DFT results

## AgNaF2 (#12)
SevenNet-l3i5 (machine-learned potential) results
cell volume: 129.9 Å³
number of atoms in the cell: 8

## MnCaCl4 (#88)
r2SCAN+U+rVV10 results
cell volume (24 atoms): 573.8 Å³
volume per atom: 23.91 Å³

## Ga3InTe4 (#156)
PBE+D4 results
cell volume (8 atoms): 246.8 Å³

## CuSb (#164)
r²SCAN results
cell volume (4 atoms): 88.00 Å³
volume per atom: 22.00 Å³

## Sc3AlN4 (P-6m2)
PET-OMat-S (machine-learned potential) results
cell volume (8 atoms): 102.4 Å³

## Ta2VN3 (P-6)
PET-OMat-S (machine-learned potential) results
cell volume (Z = 1): 65.02 Å³
volume per atom: 10.84 Å³

## Zn3Cd3S2Se4 (#6)
r²SCAN results
cell volume (12 atoms): 294.5 Å³

## PbAg7P3S12 (#14)
r²SCAN results
cell volume (92 atoms): 2013 Å³
volume per atom: 21.88 Å³

## Pb2AuNiMn2 (#160)
PET-OMat-S (machine-learned potential) results
cell volume (hexagonal axes): 371.7 Å³
number of formula units Z: 3
volume per atom: 20.65 Å³

## CoCuKSe2 (#66)
r²SCAN results
cell volume (20 atoms): 439.2 Å³

## FeGe2 (P42/mnm)
HSE results
cell volume: 96.76 Å³
number of atoms in the cell: 6

## BiBr3 (C2/m)
PBE+D3(BJ) results
cell volume: 569.5 Å³
number of formula units Z: 4
volume per atom: 35.59 Å³

## Y3Au4As4 (Immm)
r²SCAN results
cell volume (22 atoms): 476.0 Å³

## MnVYSi2 (#119)
r²SCAN results
cell volume (Z = 2): 168.4 Å³

## CoMn4SiB2 (#38)
r²SCAN results
cell volume: 165.1 Å³
number of formula units Z: 2
volume per atom: 10.32 Å³

## AlBi3Se6 (#160)
PET-OMAD-S+D3(BJ) (machine-learned potential) results
cell volume (hexagonal axes, 30 atoms): 739.2 Å³